Computed values

Compound	Symmetry	Functional	Result
In<sub>3</sub>Pd<sub>12</sub>Sc	P4/mmm	r2SCAN	plasma frequency 3.97 eV; √⟨v_F²⟩ 3.71 ×10⁵ m/s; product of electrical resistivity ρ and carrier mean free path λ 13.5 ×10⁻¹⁶ Ω m²; ħω_p,min 2.97 eV; max. plasma freq. 4.38 eV; best-axis ρλ 11.7 ×10⁻¹⁶ Ω m²
Mg16PtZn12	Cm	r2SCAN	plasma frequency 4.08 eV; √⟨v_F²⟩ 6.17 ×10⁵ m/s; product of electrical resistivity ρ and carrier mean free path λ 20.0 ×10⁻¹⁶ Ω m²; ħω_p,min 3.81 eV; max. plasma freq. 4.23 eV; best-axis ρλ 18.8 ×10⁻¹⁶ Ω m²
CoMg<sub>2</sub>Ge	P6<sub>3</sub>/mmc	r2SCAN	plasma frequency 4.21 eV; √⟨v_F²⟩ 6.46 ×10⁵ m/s; product of electrical resistivity ρ and carrier mean free path λ 18.5 ×10⁻¹⁶ Ω m²; ħω_p,min 0.75 eV; max. plasma freq. 5.13 eV; best-axis ρλ 12.5 ×10⁻¹⁶ Ω m²
CuRu<sub>2</sub>Sc<sub>4</sub>	R-3m	r2SCAN	plasma frequency 3.21 eV; √⟨v_F²⟩ 3.09 ×10⁵ m/s; product of electrical resistivity ρ and carrier mean free path λ 16.5 ×10⁻¹⁶ Ω m²; ħω_p,min 2.99 eV; max. plasma freq. 3.32 eV; best-axis ρλ 15.6 ×10⁻¹⁶ Ω m²
Zn<sub>2</sub>RuSc	I4/mmm	r2SCAN	plasma frequency 5.14 eV; √⟨v_F²⟩ 6.72 ×10⁵ m/s; product of electrical resistivity ρ and carrier mean free path λ 12.8 ×10⁻¹⁶ Ω m²; ħω_p,min 4.35 eV; max. plasma freq. 5.49 eV; best-axis ρλ 11.8 ×10⁻¹⁶ Ω m²
SrPd4Bi	F-43m	r2SCAN	plasma frequency 3.49 eV; √⟨v_F²⟩ 3.04 ×10⁵ m/s; product of electrical resistivity ρ and carrier mean free path λ 14.0 ×10⁻¹⁶ Ω m²
VNaSe<sub>2</sub>	R-3m	r2SCAN	plasma frequency 0.77 eV; √⟨v_F²⟩ 1.94 ×10⁵ m/s; product of electrical resistivity ρ and carrier mean free path λ 184 ×10⁻¹⁶ Ω m²; ħω_p,min 0.37 eV; max. plasma freq. 0.91 eV; best-axis ρλ 142 ×10⁻¹⁶ Ω m²
AlAuLa	P-6m2	r2SCAN	plasma frequency 2.90 eV; √⟨v_F²⟩ 3.73 ×10⁵ m/s; product of electrical resistivity ρ and carrier mean free path λ 25.5 ×10⁻¹⁶ Ω m²; ħω_p,min 2.74 eV; max. plasma freq. 2.98 eV; best-axis ρλ 22.1 ×10⁻¹⁶ Ω m²